Simulation summary

Calculations on C₉H₁₃EuN₄O₉ [P1̄, triclinic] with r²SCAN+rVV10 yield a spin polarisation of current of 44 %. With revTPSS, we obtain for 2H-CuGaO₂ [P6₃/mmc, hexagonal] (remark: doubtful: it includes the strain energy of another functional's geometry) a formation energy of -1.30 eV/atom.